Simulation summary

Calculations on C₁₆H₆O₈Zn₂ (C2/c, no. 15) with r²SCAN+rVV10 shifted to the HSE06 gap yield a principal refractive index at 589 nm (axis inclined 19° to c) of 1.59, a refractive index at 589 nm for light polarized at 36° to a of 1.88 and a RI at 589 nm (along b) of 2.07.